At the HSE level, C11H8BrN3O (space group P-1) shows a calculated energy gap of 3.39 eV.

At the r2SCAN+U level, Ti₂WO₆ (space group C2/m, monoclinic) shows a net spin moment of 0.22 μ_B/atom.

At the r²SCAN level, CrMnCuAu (space group I4̄m2, tetragonal) shows a mean Cr Bader volume of 11.9 Å^3, a mean Mn Bader volume of 12.1 Å^3, a mean Cu Bader volume of 13.3 Å^3 and a mean Au Bader volume of 20.9 Å^3.

At the r²SCAN level, ordered VSi₀.₅Ge₀.₅ (space group Fm3̄m, cubic) (at 12 GPa) shows a density of states within about 0.2 eV of the Fermi energy of 1.002 states/eV per atom and a ⟨vF⟩ of 3.388 10⁵ m/s.

At the r2SCAN+SOC level, electrons as charge carriers in CuScHfS₄ (space group Imma, orthorhombic) (remark: The undoped crystal's own electrons and holes change the coefficient by 10 μV/K or more up to 10¹⁸ per cm³ at 300 K, up to 10¹⁹ at 600 K and up to 10¹⁹ at 900 K, and the second set's often at heavier doping and lower temperature too. Those values hang on the gap, and on giving electrons and holes the same relaxation time. r2SCAN usually makes a gap too narrow. HSE06 gives these bands a gap of 0.89 eV) shows a thermopower S with 1e+18 carriers/cm³ at 900 K of -36 μV/K, a thermopower S with 1e+19 carriers/cm³ at 900 K of -82 μV/K and a thermopower S with 1e+20 carriers/cm³ at 900 K of -132 μV/K.

According to RPBE, the (0001) Zr₃Ru₄Bi surface (space group R3̄m, rhombohedral) has a ΔE_ads of undissociated N₂ at the RPBE level of -0.92 eV.

At the HSE06 on a learned potential's paths level, La diffusion via vacancies in La₅Nb₂O₁₂ (space group C2/m, monoclinic) (ion charge: 3, path: the easiest) shows a barrier height for migration of 2.53 eV.

According to r²SCAN, Rb3NaF4 (space group I4/mmm) has a mean atomic volume of 20.2 Å3/atom.

At the r²SCAN level, LuAlSi (space group Cmcm, orthorhombic) shows an Al–Si nearest-neighbor distance of 2.62 Å and a Lu–Si nearest-neighbor distance of 2.83 Å.

According to r²SCAN, Zr5H8 (space group I4/m) has a H-site Vzz of -0.11 ×10²¹ V/m², a η of the EFG at H of 0.25, a magnitude of e²qQ/h at the H site of 0.0073 MHz and a highest-frequency H NQR line of 0.0059 MHz.

At the r2SCAN+rVV10 level, a self-localized hole in Nb₃TeI₇ (space group P3m1, trigonal) shows a polaron binding energy of 0.03 eV, a level energy relative to the VBM (E − E_VBM) of 0.17 eV, a strain energy of the distorted lattice of 0.14 eV and a barrier height for site-to-site hopping of 0.03 eV.

According to HSE, N replacing O in Sr₂Zn₂O₂SeS (space group P3m1, trigonal) (site 1c at 2/3 1/3 0.43) has an ε(1+/0) − Ev of 0.28 eV, an Ec − ε(1+/0) of 2.82 eV, an ε(0/1-) − Ev of 1.76 eV and an Ec − ε(0/1-) of 1.34 eV.

At the HSE06+D3(BJ) level, C₅₀H₆₀N₄S₂ (space group P1̄, triclinic) (at 4 GPa) (remark: doubtful: the cell isn't fully relaxed) shows a calculated minimum direct band gap of 1.237 eV.

At the r2SCAN+rVV10 level, Cs₂Ac₂HfS₆ (space group C2/m, monoclinic) shows an average Cs Bader charge of 0.82 e, an average Ac Bader charge of 2.06 e, an average Hf Bader charge of 2.29 e and an average S Bader charge of -1.34 e.

At the r²SCAN level, YAu₄Al₂ (space group Pnma, orthorhombic) shows a D(EF) with spin-orbit interaction of 0.39 per eV per atom.

According to r²SCAN, Nb6PtCu (space group Pm-3) has a Nb-4d N(EF) per eV per Nb atom of 1.33, a Pt-5d N(EF) per eV per Pt atom of 0.46 and a Cu-3d N(EF) per eV per Cu atom of 0.27.